Calculated properties

| Formula | Space group | Functional | Result |
|---|---|---|---|
| YAuGeTe3 | P21/m, no. 11 | r2SCAN+rVV10 | mean Bader basin volume (Y) 15.9 Å³; mean Bader basin volume (Au) 25.3 Å³; mean Bader basin volume (Ge) 22.3 Å³; mean Bader basin volume (Te) 37.0 Å³ |
| Ti3B3N | Cmcm, no. 63 | DFT (r2SCAN) | mean Bader basin volume (Ti) 8.6 Å³; mean Bader basin volume (B) 9.4 Å³; mean Bader basin volume (N) 11.8 Å³ |
| BaSr3Ag4 | Pm, no. 6 | DFT (r2SCAN) | mean Bader basin volume (Ba) 32.4 Å³; mean Bader basin volume (Sr) 24.0 Å³; mean Bader basin volume (Ag) 39.4 Å³ |
| Sc3Hf2Zr | P21/m, no. 11 | DFT (r2SCAN) | mean Bader basin volume (Sc) 15.1 Å³; mean Bader basin volume (Hf) 33.4 Å³; mean Bader basin volume (Zr) 28.6 Å³ |
| Y5Ru19P12 | P-62m, no. 189 | DFT (r2SCAN) | mean Bader basin volume (Y) 13.9 Å³; mean Bader basin volume (Ru) 15.6 Å³; mean Bader basin volume (P) 13.8 Å³ |
| RhCu6Au2 | P6/mmm, no. 191 | DFT (r2SCAN) | mean Bader basin volume (Rh) 16.1 Å³; mean Bader basin volume (Cu) 11.3 Å³; mean Bader basin volume (Au) 17.7 Å³ |
| Fe2GaSi | P4/mmm, no. 123 | DFT (r2SCAN) | mean Bader basin volume (Fe) 11.2 Å³; mean Bader basin volume (Ga) 11.1 Å³; mean Bader basin volume (Si) 10.0 Å³ |
| NbWMn4 | P-3m1 | DFT (r2SCAN) | mean Bader basin volume (Nb) 15.5 Å³; mean Bader basin volume (W) 18.2 Å³; mean Bader basin volume (Mn) 12.6 Å³ |
| Y6ScS8 | Fm-3m, no. 225 | DFT (r2SCAN) | mean Bader basin volume (Y) 15.0 Å³; mean Bader basin volume (Sc) 10.8 Å³; mean Bader basin volume (S) 28.7 Å³ |
| Fe3C-type Pd3Si | - | DFT (r2SCAN) | mean Bader basin volume (Pd) 16.2 Å³; mean Bader basin volume (Si) 9.4 Å³ |
| Cu6SnWSe8 | F-43m, no. 216 | DFT (r2SCAN) | mean Bader basin volume (Cu) 14.8 Å³; mean Bader basin volume (Sn) 21.2 Å³; mean Bader basin volume (W) 15.4 Å³; mean Bader basin volume (Se) 29.3 Å³ |
| C8H18Cl2Cu2S2 | P21/c, no. 14 | r2SCAN+rVV10 | mean Bader basin volume (Cu) 14.2 Å³; mean Bader basin volume (C) 8.7 Å³; mean Bader basin volume (H) 5.8 Å³; mean Bader basin volume (S) 18.3 Å³; mean Bader basin volume (Cl) 29.4 Å³ |
| Hf4C2Sb | Cmcm, no. 63 | DFT (r2SCAN) | mean Bader basin volume (Hf) 14.2 Å³; mean Bader basin volume (C) 15.2 Å³; mean Bader basin volume (Sb) 28.6 Å³ |
| Zr2Sb | P-62m | DFT (r2SCAN) | mean Bader basin volume (Zr) 18.6 Å³; mean Bader basin volume (Sb) 31.2 Å³ |
| C17H17N3O2 | P-1 | r2SCAN+rVV10 | mean Bader basin volume (C) 10.2 Å³; mean Bader basin volume (H) 6.3 Å³; mean Bader basin volume (O) 16.2 Å³; mean Bader basin volume (N) 11.3 Å³ |
| La3Ni2Zn2 | C2/m | DFT (r2SCAN) | mean Bader basin volume (La) 25.3 Å³; mean Bader basin volume (Ni) 18.9 Å³; mean Bader basin volume (Zn) 25.7 Å³ |
| CaPtIn4 | Cmcm, no. 63 | DFT (r2SCAN) | mean Bader basin volume (Ca) 15.1 Å³; mean Bader basin volume (Pt) 26.4 Å³; mean Bader basin volume (In) 25.0 Å³ |
| FrLa2CuS4 | Cmcm | r2SCAN+rVV10 | mean Bader basin volume (Fr) 38.3 Å³; mean Bader basin volume (La) 21.5 Å³; mean Bader basin volume (Cu) 14.3 Å³; mean Bader basin volume (S) 30.7 Å³ |
| VFe5Rh6 | P2/m, no. 10 | DFT (r2SCAN) | mean Bader basin volume (V) 9.6 Å³; mean Bader basin volume (Fe) 10.4 Å³; mean Bader basin volume (Rh) 16.6 Å³ |
| Ba3ZnNb2O9 (barium zinc niobium oxide) | P-3m1, no. 164 | DFT (r2SCAN) | mean Bader basin volume (Ba) 21.4 Å³; mean Bader basin volume (Zn) 8.8 Å³; mean Bader basin volume (Nb) 8.9 Å³; mean Bader basin volume (O) 12.8 Å³ |
| LiGa4AlTe8 | P-42m, no. 111 | r2SCAN+rVV10 | mean Bader basin volume (Li) 3.9 Å³; mean Bader basin volume (Ga) 18.2 Å³; mean Bader basin volume (Al) 8.8 Å³; mean Bader basin volume (Te) 42.9 Å³ |
| Sr2NiPt3Si4 | P-4m2, no. 115 | DFT (r2SCAN) | mean Bader basin volume (Sr) 16.6 Å³; mean Bader basin volume (Ni) 15.1 Å³; mean Bader basin volume (Pt) 25.1 Å³; mean Bader basin volume (Si) 13.9 Å³ |
| Ca(HF2)F | Cmce, no. 64 | DFT (r2SCAN) | mean Bader basin volume (Ca) 11.2 Å³; mean Bader basin volume (H) 0.8 Å³; mean Bader basin volume (F) 13.6 Å³ |
| TaNbB4 | Immm, no. 71 | DFT (r2SCAN) | mean Bader basin volume (Ta) 11.4 Å³; mean Bader basin volume (Nb) 11.3 Å³; mean Bader basin volume (B) 8.1 Å³ |
| KTl | Cmce, no. 64 | DFT (r2SCAN) | mean Bader basin volume (K) 28.3 Å³; mean Bader basin volume (Tl) 51.9 Å³ |
| Pt5B2 | C2/c | DFT (r2SCAN) | mean Bader basin volume (Pt) 16.6 Å³; mean Bader basin volume (B) 5.4 Å³ |
| Ag2Au4Sb | I4/mmm | DFT (r2SCAN) | mean Bader basin volume (Ag) 15.8 Å³; mean Bader basin volume (Au) 20.2 Å³; mean Bader basin volume (Sb) 22.5 Å³ |
| Ta2MoSeS5 | Cm, no. 8 | r2SCAN+rVV10 | mean Bader basin volume (Ta) 12.5 Å³; mean Bader basin volume (Mo) 13.3 Å³; mean Bader basin volume (Se) 24.6 Å³; mean Bader basin volume (S) 22.4 Å³ |
| Zr2CoSi | Pmc21, no. 26 | DFT (r2SCAN) | mean Bader basin volume (Zr) 15.0 Å³; mean Bader basin volume (Co) 18.5 Å³; mean Bader basin volume (Si) 21.4 Å³ |
| AgTi(SO4)2 | C2/m | r2SCAN+U | mean Bader basin volume (Ag) 20.1 Å³; mean Bader basin volume (Ti) 8.2 Å³; mean Bader basin volume (S) 3.5 Å³; mean Bader basin volume (O) 15.0 Å³ |
| AgTaO3 (silver tantalate) | R-3, no. 148 | DFT (r2SCAN) | mean Bader basin volume (Ag) 18.2 Å³; mean Bader basin volume (Ta) 9.3 Å³; mean Bader basin volume (O) 13.5 Å³ |
| Ti5PdZn6 | Immm, no. 71 | DFT (r2SCAN) | mean Bader basin volume (Ti) 12.1 Å³; mean Bader basin volume (Pd) 19.2 Å³; mean Bader basin volume (Zn) 17.0 Å³ |